Calculated properties

| formula | symmetry | theory | polarization extinction ratio (PER) of the wire grid at 193 nm [dB] | 193 nm transmittance as a wire-grid polarizer [%] |
|---|---|---|---|---|
| orthorhombic zinc silicon nitride | Pna2_1, orthorhombic | Meep, on r²SCAN with the gap of HSE06 | 7.2 | 48 |